First-principles data

Crystal & Space group & Theory & Remark & Result \\
\hline
Cu$_{2}$FeCl$_{4}$ & I$\bar{4}$2m & HSE03 & - & net magnetic moment 0.00 μB/formula unit \\
Li$_{2}$AuP & P6$_{3}$/mmc & DFT (r2SCAN) & - & net magnetic moment 0.00 μB per formula unit \\
Fe$_{2}$Pt$_{3}$Co$_{3}$ & P4mm & DFT (PBE) & another spin order may be lower & total spin moment 11.65 μB/formula unit \\
NaCaBiSe$_{3}$ & C2/m & r²SCAN+rVV10 & - & net magnetic moment 0.00 μB per formula unit \\
Mo$_{2}$O$_{4}$(AsO$_{4}$)F & P$\bar{4}$2$_{1}$m & HSE06+D3 & - & total magnetic moment per formula unit 0.00 μB \\
Cs6PtS2 & P-3m1 & r²SCAN+rVV10 & - & magnetic moment per formula unit 0.00 μB \\
RbFe2TaO6 & Imm2 & DFT (r2SCAN) & - & net moment 0.00 μB per formula unit \\
CuSO$_{4}$ (copper sulphate) & F$\bar{4}$3m & DFT (r2SCAN) & another spin order may be lower & magnetic moment per formula unit 1.00 μB \\
Zn2In4Se7S & R3m & DFT (r2SCAN) & - & net magnetic moment 0.00 μB per formula unit \\
Mn$_{2}$FeGe & F$\bar{4}$3m & DFT (PBEsol) & doubtful; other calculations of this phase find no net moment & magnetic moment 2.04 μB/formula unit \\
RbNdTc$_{2}$O$_{6}$ & R3 & DFT (r2SCAN) & 4f moments left out & magnetic moment per formula unit 0.00 μB \\
Fe$_{4}$Pd$_{5}$ & I4/mmm & DFT (PBEsol) & - & magnetic moment 13.12 μB per formula unit \\
Sr3NiO4 & R-3c & r²SCAN+rVV10 & other calculations of this phase find no net moment & magnetic moment 2.0 μB per formula unit \\
K5MnZrNbO5F6 & P4 & r²SCAN+U+rVV10 & - & net moment 0.00 μB/formula unit \\
LiCa7Te8F48 & R3m & r²SCAN0 & the magnetic order is undecided & total spin moment 1.00 μB per formula unit \\
Co2SbAs & P-6m2 & DFT (r2SCAN) & - & total magnetic moment per formula unit 0.00 μB \\
Na5Au12 & I-4m2 & DFT (r2SCAN) & - & net moment 0.00 μB/formula unit \\
Ba$_{2}$SrTaO$_{6}$ & C2/m & DFT (r2SCAN) & - & net magnetic moment 1.0 μB/formula unit \\
ScFe & Pm$\bar{3}$m & WC & - & net magnetic moment per formula unit 0.71 μB \\
Sc$_{2}$MoO$_{5}$ & P2$_{1}$/c & hybrid DFT (HSE06) & - & net magnetic moment per formula unit 0.00 μB \\
CaFeAs$_{2}$O$_{6}$ & R3 & DFT (r2SCAN) & another spin order may be lower & net moment per formula unit 4.0 μB \\
Th2Ni3P4 & P-4m2 & DFT (r2SCAN) & - & net moment 0.00 μB per formula unit \\
SrLaCoH$_{6}$ & F$\bar{4}$3m & DFT (PBEsol) & another spin order may be lower & magnetic moment per formula unit 0.52 μB \\
UFeSn & P$\bar{6}$2m & DFT-LDA & doubtful; another spin order may be lower & net moment per formula unit 1.08 μB \\